DFT results

formula	space group	system	functional	theoretical band gap [eV]
NaMnSn₂Cl₈	P2/m	-	HSE	0.00
BiSb₃Te₄S₂	Pm	-	HSE06+D3(BJ)	0.25
Sc₃SiS₂	Immm	-	r²SCAN	0.00
BaMgAu2Zn2	P-3m1	-	r²SCAN	0.00
Li₄CoMn₃(PO₄)₄	Pm	-	r2SCAN+U	3.01
Al₂Co₅Ni	I4/mmm	-	PBEsol+DMFT	0.00
Ti₂FeCoSb₂(112̄0) surface	R3m	4.1 Å thick film	GGA-PBEsol	0.00
Hf₃PbO₈	Immm	biaxial ε∥ = -1%, (001) plane	HSE12	3.62
SrSn2Se4	Cmcm	-	r2SCAN+rVV10	0.00
Bi₃S₃O₂	I4/mmm	-	v2-sregTM	0.49
Ag₂Cd₄InGaSe₈	Amm2	-	GGA-PBEsol	0.19
Cs₄UNp₃Se₈	R3̄m	-	r2SCAN+rVV10	0.00